{"compound": "La2Si2O7(011)/MgSe(100) junction", "method": "r2SCAN+rVV10 with HSE06 band edges", "valence offset (film less substrate) [eV]": -3.26, "conduction offset (film less substrate) [eV]": 1.16}
{"compound": "FeCo5Al6", "space_group": "Cmmm", "method": "r2SCAN", "net magnetic moment [μB/atom]": 0.0}
{"compound": "YMg2Ag4Zn", "space_group": "R-3m", "method": "r2SCAN", "interband ε2 (0.5 eV)": 98, "interband ε2 (0.75 eV)": 50, "interband ε2 (1 eV)": 34, "interband ε2 (1.25 eV)": 24, "interband ε2 (1.5 eV)": 14, "interband ε2 (2 eV)": 9.9}
{"compound": "Zr3Rh4", "space_group": "R-3, rhombohedral", "method": "r2SCAN", "electron phonon coupling lambda": 0.84, "three lowest branches share of lambda [%]": 47, "superconducting temperature [K]": 3.1, "superconducting temperature anisotropic [K]": 3.4, "superconducting temperature by McMillan's formula [K]": 3.5, "superconducting temperature by Allen and Dynes formula [K]": 3.7}
{"compound": "Pb(001) on SrO-ended SrTiO3(001) (cubic perovskite structure)", "method": "r2SCAN+rVV10", "remark": "this method failed a lab check: a work of adhesion's change between two substrates", "work of separation [J/m²]": 0.44, "work of adhesion (at most twice the metal's surface energy) [J/m²]": 0.44, "contact angle [degrees]": 94}
{"compound": "Co2PdGeSi2", "space_group": "P4/mmm, tetragonal", "method": "PBEsol+DMFT", "largest lasting moment of a d shell in the paramagnet [μB]": 0.308, "largest instantaneous moment of a d shell [μB]": 1.348, "mass enhancement of the quasiparticles": 1.519}
{"compound": "Zn4SbAsI2", "space_group": "I-4", "method": "HSE06", "calculated least direct gap [eV]": 2.02, "density [g/cm³]": 4.95, "energy above competing phases [meV/atom]": 11}
{"compound": "BaAgSF", "space_group": "P4/nmm, tetragonal", "system": "free holes", "method": "r2SCAN + spin-orbit coupling", "Seebeck coefficient at 900 K (doping 1e+18 per cm³) [μV/K]": 728, "Seebeck coefficient at 900 K (doping 1e+19 per cm³) [μV/K]": 530, "Seebeck coefficient at 900 K (doping 1e+20 per cm³) [μV/K]": 331, "Seebeck coefficient at 900 K (doping 1e+21 per cm³) [μV/K]": 136}
{"compound": "CdSnSb2", "space_group": "I-42d", "method": "r2SCAN", "volume [Å³/atom]": 35}
{"compound": "Te2SO7", "space_group": "Pmn21, orthorhombic", "system": "(100)-oriented surface, terminated by O over Te", "method": "r2SCAN+rVV10", "surface energy [J/m2]": 0.9}
{"compound": "Fm-3m Al(100) on Pca21 CoAsS(010)", "method": "r2SCAN+rVV10 with HSE06 band edges", "remark": "this method failed a lab check: a barrier's change between two metals on one substrate", "electron barrier [eV]": 0.831, "hole barrier [eV]": 0.953}
{"compound": "SrGa2(P2O7)2", "space_group": "P-1, triclinic", "method": "r2SCAN", "electron mass (at 18° from [110]) [m_e]": 0.48, "electron mass (at 19° from the normal to the bc plane) [m_e]": 0.50, "electron mass (at 15° from c) [m_e]": 0.57}
{"compound": "Nd3IrO7", "space_group": "P21/c", "method": "HSE06", "remark": "4f levels left out", "calculated band gap [eV]": 1.9}
{"compound": "Ca4Rh4SnSi2GeN4", "space_group": "Pm", "method": "vdW-DF2", "remark": "doubtful: it includes the strain energy of another functional's geometry", "formation energy [eV/atom]": -0.8}
{"compound": "NiP2TeO9", "space_group": "Pnma", "method": "r2SCAN+U", "calculated least direct gap [eV]": 2.19, "calculated band gap with spin-orbit coupling [eV]": 2.17}
{"compound": "Na2CaZnBi2", "space_group": "Pmc21, orthorhombic", "method": "r2SCAN+rVV10", "volume [Å³/atom]": 27}
{"compound": "beta-tellurium trioxide", "system": "H_i center, equilibrated with the crystal's decomposition phases", "method": "r2SCAN with HSE06 band edges", "formation energy with Fermi level at valence band top (charge +1) [eV]": -1.84, "formation energy with Fermi level at valence band top (charge 0) [eV]": 1.04}
{"compound": "CaSi2O5", "space_group": "P-1, triclinic", "system": "Vac_O center, on the 2i (0.07, 0.2, 0.39) site", "method": "r2SCAN with HSE06 band edges", "transition level above valence band (+2/0) [eV]": 3.54, "transition level below conduction band (+2/0) [eV]": 3.39, "transition level above valence band (0/-1) [eV]": 6.36, "transition level below conduction band (0/-1) [eV]": 0.58, "transition level above valence band (-1/-2) [eV]": 6.64, "transition level below conduction band (-1/-2) [eV]": 0.30}
{"compound": "PdSeO3", "space_group": "C2/m", "method": "r2SCAN and r2SCAN+rVV10", "highest polar longitudinal frequency [cm-1]": 830}
{"compound": "Ti2Pd9Zn", "space_group": "P4/mmm", "method": "r2SCAN", "bulk modulus [GPa]": 183}
{"compound": "C28H20Br2HgN8O2", "space_group": "P-1, triclinic", "method": "r2SCAN+rVV10", "field gradient Vzz (O) [×10²¹ V/m²]": -15.6, "quadrupole coupling size (O) [MHz]": 9.68, "highest NQR line (O) [MHz]": 2.90, "field gradient Vzz (Br) [×10²¹ V/m²]": 24.3, "field gradient's asymmetry (Br)": 0.70}
{"compound": "Cs3As5O9", "space_group": "P31m, trigonal", "method": "r2SCAN", "electrons per atom (filled shells, O 2p)": 5.0, "band centre from the valence band top (filled shells, O 2p) [eV]": -2.89}
{"compound": "CsCO2F", "space_group": "P21/m, monoclinic", "method": "r2SCAN", "energy above hull [meV/atom]": 2, "cohesive energy [eV/atom]": 4.93, "density [g/cm³]": 2.99}
{"compound": "Cs2LiCu5Se6", "space_group": "Pmn21, orthorhombic", "method": "r2SCAN", "shear modulus [GPa]": 16, "Young's modulus [GPa]": 44}
{"compound": "Nb3Ni3Rh2", "space_group": "Pmmm, orthorhombic", "method": "r2SCAN", "width of hyperbolic range [eV]": 0.00, "mean interband ε2 from 800 to 2500 nm": 55}
{"compound": "SrCa2MgSi2O8", "space_group": "P-3, trigonal", "system": "(10-10)-oriented surface", "method": "r2SCAN", "surface energy [J/m2]": 1.2}
{"compound": "CaO(100)/trigonal La2O3(0001) interface", "method": "r2SCAN+rVV10", "work of separation [J/m²]": 0.95, "shortest distance across [Å]": 2.35, "interface dipole [eV]": -0.72}
{"compound": "NbFe4Sn", "space_group": "F-43m, cubic", "method": "r2SCAN", "shear modulus [GPa]": 83.6, "Young's modulus [GPa]": 214, "Poisson ratio": 0.28, "density [g/cm³]": 8.53, "hydrostatic bulk modulus [GPa]": 161, "universal anisotropy index": 0.18}
{"compound": "Ca3La3(BO3)5", "space_group": "P63mc, hexagonal", "method": "r2SCAN", "bulk over shear modulus": 1.99, "longitudinal sound speed [km/s]": 6.70, "transverse sound speed [km/s]": 3.67, "mean sound speed [km/s]": 4.10, "Debye temperature [K]": 536, "minimum lattice thermal conductivity [W/(m K)]": 1.5}
{"compound": "Cm6ZrO12", "space_group": "R-3", "method": "r2SCAN", "states at the Fermi level [per eV per atom]": 0.35}
{"compound": "CaRu2GeAs", "space_group": "I4mm, tetragonal", "method": "PBEsol", "density of states within about 0.2 eV of the Fermi level [states/eV per atom]": 0.551, "shear modulus (Hill average) [GPa]": 61.59, "Young's modulus (Hill average) [GPa]": 157.8, "elastic constant C11 [GPa]": 219.0, "elastic constant C12 [GPa]": 88.49, "elastic constant C13 [GPa]": 78.21}
{"compound": "Sr2PdH6", "space_group": "I4/mmm, tetragonal", "method": "r2SCAN", "interband ε2 (0.5 eV)": 1.8, "interband ε2 (0.75 eV)": 4.0, "interband ε2 (1 eV)": 5.1, "interband ε2 (1.25 eV)": 3.6, "interband ε2 (1.5 eV)": 1.4, "interband ε2 (2 eV)": 0.40}